galenobismutite (PbBi2S4)
functional: r²SCAN+rVV10
conventional cell volume (Z = 4): 700.3 Å³

NbCo2Zn (Fm-3m, no. 225)
functional: PBEsol
conventional cell volume: 199.4 Å³
number of formula units Z: 4

SnOSe (P213)
functional: r²SCAN
conventional cell volume (Z = 4): 206.3 Å³

LaZn3N3 (P63/mmc, no. 194)
functional: HSE06
conventional cell volume (14 atoms): 187.2 Å³

hexagonal Mn3Sn (P63/mmc)
functional: r²SCAN
conventional cell volume (8 atoms): 131.9 Å³

beta-strontium hafnium sulfide
functional: r²SCAN+D3(BJ)+SOC
conventional cell volume (Z = 4): 458.7 Å³
volume per atom: 22.93 Å³

LiAl(IO3)4 (P-1)
functional: r²SCAN+rVV10
conventional cell volume: 245.0 Å³
number of formula units Z: 1

CoGa3 (P42/mnm, no. 136)
functional: PBEsol
conventional cell volume (Z = 4): 241.7 Å³
volume per atom: 15.10 Å³

Na2WO2F4 (Pbcn, no. 60)
functional: r²SCAN
conventional cell volume: 496.4 Å³
number of atoms in the cell: 36

Sr2PdPtAg2Ge4 (C222)
functional: r²SCAN
conventional cell volume: 411.6 Å³
number of atoms in the cell: 20
volume per atom: 20.58 Å³

MnHf2TaN5 (Cmcm, no. 63)
functional: r²SCAN
conventional cell volume: 434.5 Å³
number of formula units Z: 4

ordered AuBr0.75Cl0.25 (Imm2, no. 44)
functional: PBEsol
conventional cell volume (16 atoms): 432.6 Å³
volume per atom: 27.04 Å³

ordered Hg0.25Zn0.75O (Pmn21, no. 31)
functional: HSE06
conventional cell volume (16 atoms): 210.4 Å³

Ti4Mo2Si5 (Ibam, no. 72)
functional: r²SCAN
conventional cell volume: 647.2 Å³
number of formula units Z: 4
volume per atom: 14.71 Å³

hexagonal close-packed barium
functional: PET-MAD-S 1.6 (machine-learned potential)
conventional cell volume: 130.6 Å³
number of atoms in the cell: 2

W5Pt (Cmmm, no. 65)
functional: PBEsol
conventional cell volume (12 atoms): 187.4 Å³
volume per atom: 15.61 Å³